- iron germanide Fe5Ge in #164: r2SCAN imaginary dielectric function ε2 (interband only) at 0.5 eV 52, imaginary dielectric function ε2 (interband only) at 0.75 eV 45, imaginary dielectric function ε2 (interband only) at 1 eV 38, imaginary dielectric function ε2 (interband only) at 1.25 eV 29, imaginary dielectric function ε2 (interband only) at 1.5 eV 26, imaginary dielectric function ε2 (interband only) at 2 eV 16
- lithium tin oxide Li4Sn3O8 in #166, 119Sn Mössbauer spectrum: r2SCAN chemical isomer shift of tin relative to SnO2 or CaSnO3 0.26 mm/s, quadrupole splitting ΔEQ of Sn -0.92 mm/s, Sn-site Vzz 11.1 ×10²¹ V/m², EFG asymmetry parameter η at the Sn site 0.09
- ScB3O6 in #5, holes in the valence band: r2SCAN + spin-orbit coupling thermopower S with 1e+18 carriers/cm³ at room temperature 610 μV K⁻¹, thermopower S with 1e+19 carriers/cm³ at room temperature 412 μV K⁻¹, thermopower S with 1e+20 carriers/cm³ at room temperature 221 μV K⁻¹, thermopower S with 1e+21 carriers/cm³ at room temperature 72 μV K⁻¹
- platinum thorium telluride PtTh4Te4 in #12: r2SCAN volumetric mass density 8.82 g/cm³, E_compound − E_competing phases -4 meV/atom, cohesive energy Ec 5.65 eV per atom, DOS at EF 0.39 per eV per atom
- CaIn5O8 in F-43m: r2SCAN Fermi-level DOS projected onto Ca 3d orbitals (per eV per Ca atom) 0.012, Fermi-level DOS projected onto In 5s orbitals (per eV per In atom) 0.096, Fermi-level DOS projected onto In 5p orbitals (per eV per In atom) 0.044, Fermi-level DOS projected onto O 2p orbitals (per eV per O atom) 0.050
- fergusonite lanthanum niobate in #15, Zr incorporated on the La sublattice (Zr(La)): r2SCAN with HSE06 band edges (remark: further charges may be stable) no. of unpaired electrons for defect charge +1 0.00, no. of unpaired electrons for defect charge 0 1
- Cs2H2SSe in #2, P-1 order with 100% unlike pairs: r2SCAN ΘD (elastic) 113.6 K
- V5Au in Cmmm: r2SCAN N(EF) 0.78 per eV per atom
- LaCu2Al10 in Fmmm: r2SCAN shear elastic modulus 43.3 GPa, elastic modulus 112 GPa, Poisson's ratio (μ) 0.29, volumetric mass density 4.09 g/cm³, bulk modulus B 86.6 GPa, universal anisotropy index A^U 0.63
- Sr-Ca-Ni compound SrCa3Ni in #31: r2SCAN+rVV10 resistivity–mean free path product along the worst axis 46.8 ×10⁻¹⁶ Ω m²
- Ba2CuZnO2Se2 in #156: r2SCAN average Ba Bader charge 1.50 e, average Cu Bader charge 0.66 e, average Zn Bader charge 0.93 e, average O Bader charge -1.33 e, average Se Bader charge -0.97 e
- α-quartz germania in #152: PET-OMAD-S (machine-learned potential) lowest optical-branch frequency at the BZ center (negative for an imaginary mode) 113.5 1/cm
- Hf-Ti-Mn compound HfTiMn in #74: r2SCAN Hf 5d orbital occupancy per atom 3.1, mean energy of the filled hafnium 5d states measured from the Fermi level -1.39 eV, Ti 3d orbital occupancy per atom 3.0, mean energy of the filled titanium 3d states measured from the Fermi level -1.28 eV, Mn 3d orbital occupancy per atom 5.7, mean energy of the filled manganese 3d states measured from the Fermi level -2.39 eV
- Ag2CuGeS4 in #82: r2SCAN resistivity–mean free path product along the worst axis 30.1 ×10⁻¹⁶ Ω m²
- Zr3Co2NiAl3 in P-62m: r2SCAN Zr 4d orbital occupancy per atom 3.1, mean energy of the filled zirconium 4d states measured from the Fermi level -2.19 eV, Co 3d orbital occupancy per atom 7.8, mean energy of the filled cobalt 3d states measured from the Fermi level -2.00 eV, Ni 3d orbital occupancy per atom 8.9, mean energy of the filled nickel 3d states measured from the Fermi level -2.28 eV
- rubidium magnesium plutonium bromide RbMgPuBr6 in #163: HSE06 computed energy band gap 3.41 eV
- strontium zinc bismuth phosphide Sr2ZnBiP in #11, holes in the valence band: r2SCAN + spin-orbit coupling (remark: The undoped crystal's own electrons and holes change the coefficient by 10 μV/K or more up to 10¹⁸ per cm³ at 600 K and up to 10¹⁹ at 900 K, and the second set's often at heavier doping and lower temperature too. Those values hang on the gap, and on giving electrons and holes the same relaxation time. r2SCAN usually makes a gap too narrow) maximum power factor per unit relaxation time (PF/τ) at room temperature 3.0 ×10¹⁰ W/(m K² s), maximum power factor per unit relaxation time (PF/τ) at 600 K 8.4 ×10¹⁰ W/(m K² s), maximum power factor per unit relaxation time (PF/τ) at 900 K 15 ×10¹⁰ W/(m K² s)
- Ca2ScSbO6 in #225: MS-PBEl me* 0.39 m₀
- Sr-Pd-Ag compound Sr2Pd2Ag3 in #12: r2SCAN C11 88.5 GPa, C12 47.9 GPa, C13 48.8 GPa, C22 80.8 GPa, C23 57.7 GPa, C33 84.1 GPa
- Ca2ScPt3Si4 in P-4m2: r2SCAN Fermi-level DOS projected onto Ca 3d orbitals (per eV per Ca atom) 0.26, Fermi-level DOS projected onto Sc 3d orbitals (per eV per Sc atom) 0.73, Fermi-level DOS projected onto Pt 5d orbitals (per eV per Pt atom) 0.29, Fermi-level DOS projected onto Si 3p orbitals (per eV per Si atom) 0.45
- hexagonal MnNiGa: r2SCAN Ga 4p orbital occupancy per atom 2.7, mean energy of the filled gallium 4p states measured from the Fermi level -3.58 eV
- gadolinium iron boride GdFe4B in #191: r2SCAN V/N 13.2 A^3/atom
- americium titanium oxide Am2TiO4 in #139: r2SCAN+U O 2p orbital occupancy per atom 4.8, mean energy of the filled oxygen 2p states measured from the Fermi level -5.40 eV
- Fd-3m MgCu2(110) on R-3m NaHF2(01-12): r2SCAN+rVV10 with HSE06 band edges (remark: this method failed a lab check: a barrier's change between two metals on one substrate) electron injection barrier 1.76 eV, hole injection barrier 7.65 eV